| crystal | space group | method | unsigned quadrupole coupling constant (QCC) of Ga [MHz] | frequency of the uppermost Ga NQR line [MHz] | main component Vzz of the EFG tensor at Th [×10²¹ V/m²] | ηQ(Th) | unsigned quadrupole coupling constant (QCC) of Th [MHz] | frequency of the uppermost Th NQR line [MHz] |
|---|---|---|---|---|---|---|---|---|
| RbGaThBr6 | P-31c, #163 | r2SCAN+rVV10 | 1.46 | 0.729 | 2.41 | 0.00 | 181 | 54.4 |